Calculated properties

| Crystal | Space group | Case | Functional | Outer atoms move out from slab middle (Te) [Å] |
|---|---|---|---|---|
| Ag1 N1 Te2 | No. 65 | (110) surface plane, terminated by half a plane of Te, with Ag, pattern: 2 of 2 that end so beneath | r2SCAN+rVV10 | -0.12 |